First-principles data

We ran r2SCAN meta-GGA on Ca2AlTaO6 in Fm-3m, #225 (on the lattice of Sr2AlTaO6) and found that its median energy of the optical transitions is 8.413 eV.
When the (011) surface of Sc4ZnS2 in Cmcm is calculated with r2SCAN meta-GGA, the surface energy is 1.22 J/m2.
When Y3Ga3Al in C2/m is calculated with r2SCAN meta-GGA, the nearest neighbours (Ga–Ga) is 2.57 Å, the nearest neighbours (Ga–Al) is 2.58 Å and the nearest neighbours (Y–Ga) is 3.02 Å.
When CrFe8 in I4/mmm, #139 is calculated with r2SCAN meta-GGA, the elastic constant (C11) is 241 GPa, the elastic constant (C12) is 124 GPa, the elastic constant (C13) is 126 GPa, the elastic constant (C33) is 231 GPa, the elastic constant (C44) is 108 GPa and the elastic constant (C66) is 114 GPa.